formula; symmetry; method; volume of the unit cell (24 atoms) [Å³]; volume per atom [Å³]
ZrGeO4; I41/a; LDA; 242.9; 10.12